According to r2SCAN, ordered MnNiGe₀.₅Si₀.₅ [Pmc2₁] has a Ge 4p orbital occupancy per atom of 3.4, a band center ε_4p − E_F of occupied Ge states of -4.21 eV, a Si 3p orbital occupancy per atom of 3.3 and a band center ε_3p − E_F of occupied Si states of -4.33 eV.
According to HSE06, Rb3La2SmTe6 [C2/m] (remark: 4f levels left out) has a theoretical E_g of 2.13 eV.
According to PBEsol, an Oᵢ⁰ center in AcZnPO [R3̄m] (32 atoms/cell) has a largest atomic shift in the host crystal of 0.345 angstrom.
According to r²SCAN+rVV10, P63/mmc Ti2AlN(0001) on R-3c TeO3(01-12) (remark: this method failed a lab check: work of separation) has a W_sep of 10.18 J/m2.
At the r²SCAN+rVV10 level, Ba₄RhAuZn₂ [P6̄m2] (remark: metallic, and in good metals electrons carry most of the heat) shows a charge-carrier thermal conductivity LσT at 300 K calculated with r²SCAN of 10 W/m-K, a bulk/shear modulus ratio of 3.63, a v_l of 2.25 km/s, a shear sound velocity of 1.01 km/s, a mean acoustic wave velocity of 1.14 km/s, a Debye temperature (Θ_D) of 101 K and a lower limit of lattice thermal conductivity of 0.21 W/m-K.
At the r²SCAN+rVV10 level, La6AsS5 [C2/m] shows an elastic modulus c11 of 140 GPa, an elastic modulus c12 of 45.8 GPa, an elastic modulus c13 of 66.0 GPa, an elastic modulus c22 of 141 GPa, an elastic modulus c23 of 66.3 GPa and an elastic modulus c33 of 120 GPa.
At the r²SCAN+U+rVV10 level, Hg₂MnF₆ [Pca2₁] shows a formation enthalpy of -2.07 eV per atom.
At the r²SCAN+rVV10 level, ordered In₀.₈₇₅Al₀.₁₂₅P [F4̄3m] shows an elastic modulus c11 of 104 GPa, an elastic modulus c12 of 57.8 GPa and an elastic modulus c44 of 47.5 GPa.
At the HSE06 + SOC level, free holes in Sb₄Te₃ [R3̄m] shows a Seebeck coefficient at 300 K and a carrier concentration of 1e+18 cm⁻³ of 214 uV/K, a Seebeck coefficient at 300 K and a carrier concentration of 1e+19 cm⁻³ of 169 uV/K, a Seebeck coefficient at 300 K and a carrier concentration of 1e+20 cm⁻³ of 61 uV/K and a Seebeck coefficient at 300 K and a carrier concentration of 1e+21 cm⁻³ of 6 uV/K.
According to r2SCAN, O vacancy in amorphous InGaZnO4 (mean over sites) (remark: the same calculation in HSE06 failed its lab check; a learned potential made the glass; only 2 of 12 sites gave a value) has a (2-/0) charge transition level above the VBM of 2.62 eV.
At the r²SCAN+SOC level, BeCuGaTe₃ [Cm] shows a V/N of 25.7 Å³ per atom.
At the r2SCAN level, NbNi₃Ge₂ [P6₃/mmc] shows a formation enthalpy of -0.34 eV per atom.